Simulation summary

GaAlN2 in P3m1, at 300 K by r²SCAN → κL along a 210 W m⁻¹ K⁻¹, LTC along the b-axis 210 W m⁻¹ K⁻¹, lattice thermal conductivity κl in the c direction 130 W m⁻¹ K⁻¹
SrPd2Si2 in I4/mmm by r²SCAN → mean onsite force constant of the strontium atoms 92 N/m, mean onsite force constant of the palladium atoms 91 N/m, mean onsite force constant of the silicon atoms 113 N/m
orthorhombic Pd5 Zr1 in Cmmm, #65, (010) face, 2 Pd termination above ZrPd by r²SCAN → surface energy γ 1.42 J/m2
cubic Al12 V1 in Im-3, #204 by r²SCAN → volume dependence of the magnetic moment, ∂ln m/∂ln V 1.29, incompressibility K 89.5 GPa